DFT results

TaFeAs [F-43m], temperature: 300 by r2SCAN => proportion of heat-carrying phonon scattering due to four-phonon interactions in an r2SCAN BTE calculation at 300 K 2 %, Λ_50 at 300 K (phonon BTE, r2SCAN) 88.6 nm